Simulation summary

Calculations on HfZr2Sb2 (P4/mbm) with r2SCAN yield a quadrupole coupling size (Zr) of 15.3 MHz, a highest NQR line (Zr) of 4.14 MHz, a field gradient Vzz (Sb) of 6.27 ×10²¹ V/m², a field gradient's asymmetry (Sb) of 0.31, a quadrupole coupling size (Sb) of 82.4 MHz and a highest NQR line (Sb) of 24.3 MHz.
With r2SCAN, we obtain for BeAu (P2_13) an absorption of a small sphere in water (400 to 700 nm) of 19 μm²/μm³ and an absorption of a small sphere in water (700 to 1350 nm) of 2.7 μm²/μm³.
With r2SCAN+rVV10, we obtain for InMg2AgTe4 (I-42m) a volume of 33.4 Å³/atom.
Calculations on TlGaF6 (R-3) with r2SCAN (remark: without LO-TO splitting) yield a highest zone-center phonon frequency of 595 cm-1.
Calculations on C15H15NO2 (P-1) with r2SCAN+rVV10 yield a distance to the next valence band of 0.10 eV.
With r2SCAN, we obtain for Au3La2Si3 (Pmmn) a states at Fermi level with spin-orbit coupling of 0.39 per eV per atom.
With r2SCAN, we obtain for RhCa2Ba (Cmcm) a reflectance (450 nm) of 51 %, a reflectance (550 nm) of 52 %, a reflectance (633 nm) of 53 % and a reflectance (650 nm) of 53 %.
With the study of a defect (r2SCAN+rVV10, against HSE06's band edges), we obtain for interstitial H in PdSeS (P2_1) a defect's formation energy in mid-gap, under the growth that favours it of 1.36 eV.